[hybrid DFT (HSE06)] β-gallium oxide (space group #12), gallium-site silicon next to an oxygen vacancy: total magnetisation (charge state +1) = 0 μB
[DFT (r2SCAN)] Sr2Zn3SnGe4 (space group #115): calculated E_g = 0.00 eV
[r2SCAN + SOC] paraelectric barium aluminate, electrons: Seebeck coefficient at 600 K and a carrier concentration of 1e+18 cm⁻³ = -487 μV K⁻¹, Seebeck coefficient at 600 K and a carrier concentration of 1e+19 cm⁻³ = -292 μV K⁻¹, Seebeck coefficient at 600 K and a carrier concentration of 1e+20 cm⁻³ = -122 μV K⁻¹
[r2SCAN+U] Sr2FeSbO6 (space group #87): largest sphere-integrated spin magnetic moment = 4.01 μB
[DFT (r2SCAN)] LaMg15 (space group #187): unscreened Drude plasma energy = 3.71 eV, minimum unscreened plasma energy over polarizations = 2.50 eV, lowest bulk plasmon energy = 10.83 eV, −ε′/ε″ (633 nm) = 1.7, absorptance averaged over the solar spectrum in the opaque limit = 17 %, daylight transmission at 10 nm thickness = 22 %
[DFT (r2SCAN)] Hf4TiRu5 (space group #123): electric field gradient (EFG) V_zz at titanium nuclei = -0.55 ×10²¹ V/m², electric field gradient asymmetry η at the titanium nucleus = 0.00, magnitude of C_Q(Ti) = 3.27 MHz, Ti NQR frequency ν_NQR (highest line) = 0.700 MHz
[hybrid DFT (HSE06)] AgAuCu4 (space group #38), 1 + 1 superlattice (remark: doubtful: it includes the strain energy of another functional's geometry): enthalpy of formation = 0.00 eV/atom
[r2SCAN+rVV10] Sr6Sb2AsP (space group #14): m_e* = 0.25 m0